According to vdW-DF-cx, Al2C2CrNb3 in P3m1, trigonal has a volume of the unit cell (8 atoms) of 109.2 Å³.
At the r2SCAN level, CaCuSi2 in Cmcm, orthorhombic shows a volume of the conventional unit cell (Z = 4) of 278.7 Å³.
According to PBEsol, CNNbTa in Pm, monoclinic has a volume of the conventional unit cell of 87.64 Å³ and a number of atoms in the cell of 8.
At the PBE level, AgAl in R-3m, rhombohedral shows a cell volume V (hexagonal axes, 12 atoms) of 204.5 Å³ and a volume per atom of 17.04 Å³.